First-principles data

Li2Pt (space group P6/mmm, no. 191) was studied in DFT-LDA, where its volume of the conventional unit cell equals 38.54 Å³ and its number of atoms in the cell equals 3.
Within PET-OMat-S (machine-learned potential), Zr2AuCu (space group P4/mmm) (remark: doubtful: it relaxed to a cell whose proportions differ from the given one's by over 8%) is found to have a unit-cell volume (Z = 1) of 75.15 Å³.
Within r2SCAN meta-GGA, Cu6AuGa (space group P-6m2, no. 187) is found to have a unit cell volume (Z = 1) of 101.1 Å³.
AlPO4 (aluminum orthophosphate) (space group P2_1, no. 4) was studied in MACE-MPA-0 (machine-learned potential), where its unit cell volume (Z = 2) equals 196.4 Å³.